formula  symmetry  functional  r2SCAN band gap with spin-orbit coupling [eV]  experiment
C2H6PONSCl2  P-1  r2SCAN+SOC  4.29  -
AuIn5S8  F-43m  r2SCAN+SOC  0.09  -
Sr2ZnZrS5  Cmc2_1  r2SCAN+SOC  1.20  -
CaZnO2  Pnma  r2SCAN+SOC  2.69  -
Rb2OsF8  Imm2  r2SCAN+SOC  1.33  -
YAg5S4  Immm  r2SCAN+SOC  0.56  -
Fr2KLaBr6  Fm-3m  r2SCAN+SOC  4.59  -
Cs2Se  Fdd2  r2SCAN+SOC  2.34  -
YScO3  R-3  r2SCAN+SOC  5.00  YScO3 (amorphous): band gap 6.0 eV (film)
LaGa(PO4)2  P-3  r2SCAN+SOC  4.84  -
BaTa2Se6  P-31m  r2SCAN+SOC  1.20  -
KMgHBr2  P4/mmm  r2SCAN+SOC  3.53  -
Cs3ZnBr5  I4/mcm  r2SCAN+SOC  4.32  -
C11H20Cl3NO3  P21  r2SCAN+SOC  4.39  -
Ca2CeThAs4  P2/m  r2SCAN+SOC  0.54  -
K2S2O6  P321  r2SCAN+SOC  6.00  -
BaSb2P  C2/m  r2SCAN+SOC  0.08  -
Li2PbHgBr6  R3  r2SCAN+SOC  2.24  -
CsCaCuBr4  P2_1/m  r2SCAN+SOC  3.02  -
hexagonal Na3Sb  P6_3/mmc  r2SCAN+SOC  0.85  band gap 1.1 eV (hexagonal, n-type photocathode)
BaHg2O2Cl2  P4/mbm  r2SCAN+SOC  2.09  -
Ba2YF7  P2_1/c  r2SCAN+SOC  7.85  -
TiS2  R-3m  r2SCAN+SOC  0.13  TiS2 (CdI2 type, P-3m1): band gap 0.3 eV (single crystal)
SrSn2Se3  Pmc2_1  r2SCAN+SOC  0.51  -
normal spinel Mg2SnO4  Fd-3m  r2SCAN+SOC  2.72  -
C6H9N3O5  P-1  r2SCAN+SOC  3.09  -
cubic BaSi2  -  r2SCAN+SOC  0.17  BaSi2 (phase not stated): band gap 1.3 eV (approximate value)
C13H8N4O  P-1  r2SCAN+SOC  3.39  -
YSbO4  C2/c  r2SCAN+SOC  3.06  -
C28H26N4O6  P-1  r2SCAN+SOC  2.56  -
BiSeCl  Pnma  r2SCAN+SOC  1.50  -
Tl3ScS3  P2_1/m  r2SCAN+SOC  0.83  -